compound & space group & system & theory & remark & result \\
\hline
germanium & - & carbon-lithium pair ($\mathrm{C_{Ge}}$–$\mathrm{Li_{i}}$) & HSE06 & the host may rearrange around C_Ge–Li_i(-1); at or just beyond a band edge in HSE06 & transition level (1+/1-) above E$_{v}$ 0.84 eV; transition level (1+/1-) below E$_{c}$ -0.10 eV \\
WMoO6 & Amm2 & W on Mo's site & r2SCAN with HSE06 band edges & - & no. of unpaired e⁻ (charge +3) 1; no. of unpaired e⁻ (charge +2) 0.00; no. of unpaired e⁻ (charge 0) 0.00 \\
CaMn4Ga8 & I4/mmm & - & r2SCAN+SOC & - & MAE density -0.53 MJ/m³; anisotropy energy E$_{ani}$ -0.17 meV per magnetic atom \\
Be$_{8}$Ge$_{8}$P$_{15}$N(100) slab & P1, triclinic & - & r²SCAN & - & surface energy per unit area 1.10 J/m2 \\
As in place of Si at the interface of Ti5Si3(10-11) on Si(001) & - & 1.69×10¹⁴ per cm² & HSE06 & another sort of site lies lower; the contact is strongly strained; an idealized interface; the same calculation in r2SCAN failed its lab check & energy on the substitutional site in the interior of Si relative to the main interface site 1.17 eV; site energy when replacing a host atom in the third silicon atomic layer, with the main interface site taken as zero 0.75 eV; ΔE vs. main interface site (Si site, Ti$_{5}$Si$_{3}$ atomic layer 4) 0.00 eV; energy at the Si site in bulk Ti$_{5}$Si$_{3}$ relative to the main interface site -0.04 eV \\
CdAt$_{2}$ & R-3m, rhombohedral & two-dimensional structure, 4-layer & r2SCAN+rVV10 & - & cleaving energy 0.24 J/m2 \\
Zr2WRu5B2 & P4/mbm & - & r²SCAN & - & volume-normalised absorption cross-section of a small spherical particle in water over 400–700 nm 6.9 μm²/μm³; volume-normalised absorption cross-section of a small spherical particle in water over 700–1350 nm 1.6 μm²/μm³ \\
NaMgAuTe$_{2}$ & P2/c, monoclinic & - & r2SCAN+rVV10 & - & average atomic basin volume of sodium from Bader analysis 10.7 Å^3; average atomic basin volume of magnesium from Bader analysis 7.0 Å^3; average atomic basin volume of gold from Bader analysis 32.1 Å^3; average atomic basin volume of tellurium from Bader analysis 47.0 Å^3 \\
Sr$_{2}$Ca$_{3}$Ag$_{2}$ & C2/m, monoclinic & - & r²SCAN & - & elastic tensor component C$_{46}$ 0.3 GPa \\
MgGa2GeN4 & I-42m & - & r²SCAN & - & E$_{hull}$ 24 meV atom⁻¹; atomization energy per atom 4.47 eV per atom; mass per unit volume 5.27 g/cm³ \\
Rb$_{2}$AlPu$_{3}$O$_{12}$ & R-3m, rhombohedral & - & r²SCAN & - & VB effective density of states at 300 K 1.2e+21 cm⁻³; separation of the two highest valence bands in the VBM spin channel 0.00 eV; absolute energy difference between the majority- and minority-spin VBMs 0.58 eV \\
WCo$_{2}$Pt(100) slab & I-4m2, tetragonal & slab thickness = 3.7 Å & HSE06 & - & electronic density of states near the Fermi level (within about 0.2 eV) 0.410 states/eV per atom; DOS spin polarization near E$_{F}$ 26.68 %; largest on-site spin moment 2.056 Bohr magnetons \\